CaMgAgCd [No. 216] | DFT (r2SCAN) | net moment per formula unit 0.00 μB
Cu₂(CO₃)Br₂ [No. 13] | r2SCAN+rVV10 | magnetic moment per formula unit 0.00 μB
MnGa₄ [No. 229] | rSCAN | magnetic moment 0.00 μB per formula unit
LiFeTiO₄ [No. 5] | PBEsol+U | total magnetic moment per formula unit 0.00 μB
Ti₃AlB₄ [No. 47] | DFT (r2SCAN) | magnetic moment 0.00 μB/formula unit
PtAlO4 [I41md] | DFT (r2SCAN) | magnetic moment 1.00 μB/formula unit
β-CoSO₄ | r2SCANh | total spin moment per formula unit 0.00 μB
Fe₇Pt₈Ni [No. 65] | LDA (VWN) (remark: another spin order may be lower) | net magnetic moment 22.83 μB/formula unit
millerite (NiS) [No. 160] | DFT (r2SCAN) (remark: in its own antiferromagnetic order) | total magnetic moment per formula unit 0.00 μB
NaGe₂N₃ [No. 36] | DFT (r2SCAN) | total magnetic moment 0.00 μB/formula unit
FeSi-type RuSi [No. 198] | DFT (r2SCAN) | net moment 0.00 μB/formula unit
TaVCr [No. 91] | DFT (PBEsol) | magnetic moment 0.00 μB per formula unit
Mg2SiS4 [I-42m] | r2SCANh | total spin moment 0.00 μB/formula unit
SrCuCo₂F₈ [No. 65] | DFT (r2SCAN) (remark: other calculations of this phase find no net moment) | total spin moment 7.00 μB per formula unit
RbAuS [Cmcm] | DFT (r2SCAN) | net moment m per formula unit 0.00 μB
Co₃Ge [No. 225] | DFT (PBEsol) | total magnetic moment 3.74 μB/formula unit
Co₂MnSn [No. 123] | DFT (r2SCAN) | net moment per formula unit 5.13 μB
VMoS₂Se₂ [No. 156] | PBE+D3(BJ) (remark: another spin order may be lower) | net moment 0.79 μB/formula unit
Nb₃VO₈ [No. 12] | hybrid DFT (HSE06) (remark: another spin order may be lower) | magnetic moment 2.00 μB per formula unit
MgB7 [Imma] | DFT (r2SCAN) | net magnetic moment 0.00 μB/formula unit
MoSbF₆ [No. 148] | PBEsol+U (remark: another spin order may be lower) | magnetic moment 3.00 μB/formula unit
LaCoSb₃ [No. 57] | DFT (r2SCAN) | total spin moment per formula unit 0.64 μB
Ba2InReO6 [Fm-3m] | DFT (r2SCAN) | net moment m per formula unit 2.0 μB
HfVW₂O₁₀ [No. 8] | DFT (r2SCAN) (remark: another spin order may be lower) | magnetic moment 0.72 μB per formula unit